BiCaKF6 (P-6, no. 174) by self-consistent phonons (a learned potential corrected by PBEsol, on DFT's structure as the potential relaxed it when warm) → temperature from which it is stable by SCPH in a potential corrected to PBEsol 0.0 K, static frequency of the softest mode that doubles the cell at 300 K by SCPH in a potential corrected to PBEsol 30 cm⁻¹, static frequency of the lowest optical mode at Γ at 300 K by SCPH in a potential corrected to PBEsol 34 cm⁻¹, static frequency of the lowest optical mode at Γ, if it's polar, at 300 K by SCPH in a potential corrected to PBEsol 34 cm⁻¹, lowest static frequency in the superlattice at 300 K by SCPH in a potential corrected to PBEsol 30 cm⁻¹, vibrational entropy at 300 K by SCPH in a potential corrected to PBEsol 252.9 J/(mol K)
Sm4O4Se3 (Amm2, no. 38) by self-consistent phonons (a learned potential corrected by PBEsol, on DFT's structure as the potential relaxed it when warm) → temperature from which it is stable by SCPH in a potential corrected to PBEsol 0.0 K, static frequency of the softest mode that doubles the cell at 300 K by SCPH in a potential corrected to PBEsol 16 cm⁻¹, static frequency of the lowest optical mode at Γ at 300 K by SCPH in a potential corrected to PBEsol 40 cm⁻¹, static frequency of the lowest optical mode at Γ, if it's polar, at 300 K by SCPH in a potential corrected to PBEsol 40 cm⁻¹, lowest static frequency in the superlattice at 300 K by SCPH in a potential corrected to PBEsol 16 cm⁻¹, vibrational entropy at 300 K by SCPH in a potential corrected to PBEsol 322 J/(mol K)